First-principles data

When La2Zn4AlGe3 (P-4m2) is calculated with r2SCAN, the shear modulus is 39.8 GPa, the Young's modulus is 102 GPa, the Poisson ratio is 0.29, the density is 6.61 g/cm³, the hydrostatic bulk modulus is 78.9 GPa and the universal anisotropy index is 0.41.
When Zr3RhPd2Zn3 (P-62m) is calculated with r2SCAN, the states at the Fermi level per eV per atom of its element (Zr 4d) is 1.12, the states at the Fermi level per eV per atom of its element (Rh 4d) is 0.39, the states at the Fermi level per eV per atom of its element (Pd 4d) is 0.15 and the states at the Fermi level per eV per atom of its element (Zn 3d) is 0.011.
When LaBiO3 (C2/m) is calculated with WC, the hole mass (harmonic mean over directions) is 3.147 m_e.
We ran r2SCAN on monoclinic Rb2MoO4 and found that its bulk over shear modulus is 2.81, its longitudinal sound speed is 3.31 km/s, its transverse sound speed is 1.63 km/s, its mean sound speed is 1.83 km/s, its Debye temperature is 199 K and its minimum lattice thermal conductivity is 0.49 W/(m K).
When V13W3 (Amm2) is calculated with r2SCAN, the electrons per atom (filled shells, V 3d) is 4.0, the band centre from the Fermi level (filled shells, V 3d) is -1.35 eV, the electrons per atom (filled shells, W 5d) is 5.1 and the band centre from the Fermi level (filled shells, W 5d) is -2.32 eV.
We ran r2SCAN on the (221) surface plane of CuWO4 (P-1) (2 O termination above CuO, from the bulk band edges) and found that its surface ionization energy is 7.57 eV.
We ran r2SCAN on PbCd3S3Te (R3m) and found that its lattice constant a is 4.234 Å, its lattice constant c is 45.55 Å, its density is 5.412 g/cm³ and its mean distance to the nearest neighbour is 2.654 Å.
When Al5Sb3Te3 (Pmm2) is calculated with r2SCAN+rVV10 shifted to the HSE06 gap, the computed onset above band gap is 0.77 eV, the onset of direct absorption at 10 per μm is 3.01 eV, the direct absorption at 589 nm is 0.47 per μm and the efficiency of an ideal solar cell 0.5 μm thick by direct absorption is 12.6 %.